{"formula": "IrNi5", "sg": "C2/m", "case": "+1.6% [001] uniaxial strain", "xc": "PBEsol+DMFT", "Sommerfeld coefficient [mJ/(mol K²)]": 44.772}
{"formula": "Ti6SnSb2", "case": "thin (10-10)-oriented layer, ~12 Å thick, indexed on the ordered crystal's axes", "xc": "PBEsol+DMFT", "Sommerfeld coefficient [mJ/(mol K²)]": 51.723}
{"formula": "ZrV3P2", "sg": "I4mm", "xc": "PBEsol+DMFT", "Sommerfeld coefficient [mJ/(mol K²)]": 16.686}
{"formula": "CaTi2O4", "sg": "Cmcm", "case": "shear strain of +3% between the [100] and [001] directions", "xc": "PBEsol+DMFT", "Sommerfeld coefficient [mJ/(mol K²)]": 10.815}
{"formula": "Cd2CoPtN", "sg": "P4/mmm", "xc": "PBEsol+DMFT", "Sommerfeld coefficient [mJ/(mol K²)]": 37.190}
{"formula": "Nb", "sg": "Fd-3m", "xc": "PBEsol+DMFT", "Sommerfeld coefficient [mJ/(mol K²)]": 2.411, "experiment": "Nb (Im-3m): Sommerfeld coefficient = 7.8 mJ/(mol K²) (normal state, critically selected value, low-temperature calorimetry)"}
{"formula": "Y2RuZnC", "sg": "P4/mmm", "case": "(100) plane strained biaxially by -2%", "xc": "PBEsol+DMFT", "Sommerfeld coefficient [mJ/(mol K²)]": 3.310}
{"formula": "3R-NbSe2", "case": "-1.5% [11-20] uniaxial strain", "xc": "PBEsol+DMFT", "Sommerfeld coefficient [mJ/(mol K²)]": 7.809, "experiment": "unstrained NbSe2 (2H, P63/mmc): Sommerfeld coefficient = 18.51 mJ/(mol K²)"}
{"formula": "CoPt4Zn", "sg": "P4/mmm", "xc": "PBEsol+DMFT", "Sommerfeld coefficient [mJ/(mol K²)]": 66.36}
{"formula": "RuWMoO8", "sg": "Cm", "xc": "PBEsol+DMFT", "Sommerfeld coefficient [mJ/(mol K²)]": 8.92}
{"formula": "SrMnP", "sg": "P4/nmm", "xc": "PBEsol+DMFT", "Sommerfeld coefficient [mJ/(mol K²)]": 30.03}
{"formula": "Y3CuSe6", "sg": "P-1", "case": "+1% [001] uniaxial strain", "xc": "PBEsol+DMFT", "Sommerfeld coefficient [mJ/(mol K²)]": 2.91}